crystal & symmetry & system & functional & remark & result \\
\hline
tetragonal SnO2(110) covered by tetragonal AlGaAs2(100) [zincblende (110)], fit 3 & - & - & r2SCAN+rVV10 & - & work of separation 1.67 J/m²; shortest distance across 1.75 Å; interface dipole -1.18 eV \\
Zr2SiAs3 & #115 & - & DFT (r2SCAN) & - & mean Bader basin volume (Zr) 13.6 Å³; mean Bader basin volume (Si) 17.2 Å³; mean Bader basin volume (As) 22.3 Å³ \\
TiTaCo2 & Fm-3m & - & DFT (r2SCAN) & - & reflectance (450 nm) 49 %; reflectance (550 nm) 47 %; reflectance (633 nm) 47 %; reflectance (650 nm) 47 % \\
PdNb2Se2S4 (20-1) surface & #12 & top layer S, then Se & r2SCAN+rVV10 & - & outer atoms move out from slab middle (S) 0.01 Å \\
magnesium mercury telluride (Mg2HgTe3) & #9 & - & r2SCAN+rVV10 shifted to the HSE06 gap & - & refractive index at long wavelengths 2.57; electronic permittivity 6.59; refractive index at 589 nm 3.02; birefringence at long wavelengths 0.024; birefringence at 589 nm 0.102; onset of direct absorption at 1 per μm 2.11 eV \\
La4Rh3 intermetallic & #220 & - & DFT (r2SCAN) & - & density 7.90 g/cm³; energy above competing phases -5 meV/atom; cohesive energy 5.31 eV/atom; states at Fermi level 0.73 per eV per atom \\
BaAsS2 & #14 & - & r2SCAN+rVV10 & has imaginary modes & most imaginary phonon frequency -28 cm-1; highest phonon frequency 383 cm-1; highest longitudinal phonon frequency at gamma 383 cm-1 \\
NiPtBi6 intermetallic & #12 & - & r2SCAN+rVV10 & - & states at the Fermi level per eV per atom of its element (Ni 3d) 0.68; states at the Fermi level per eV per atom of its element (Pt 5d) 0.36; states at the Fermi level per eV per atom of its element (Bi 6s) 0.080; states at the Fermi level per eV per atom of its element (Bi 6p) 0.45 \\
copper mercury tin telluride (Cu2HgSnTe4) & #121 & substitutional aluminum impurity at the tin site (Al_Sn) & hybrid DFT (HSE06) & - & transition level above valence band (0/-1) 0.03 eV; transition level below conduction band (0/-1) 0.36 eV \\
cesium gadolinium nickel sulfide (CsGdNiS3) & #11 & - & r2SCAN+rVV10 & - & computed band gap 0.0 eV \\
cesium calcium antimonide (CsCaSb) & #129 & - & r2SCAN+rVV10 & - & gap slope with pressure -13.2 meV/GPa; computed gap slope with log volume 0.26 eV; computed least direct gap slope with log volume -0.04 eV; hydrostatic bulk modulus 19.8 GPa \\
Sc6SbAs3S2 & #2 & neutral nitrogen in an interstitial position (N_i), 36-site supercell & DFT (r2SCAN) & - & largest shift of a host atom 0.475 Å \\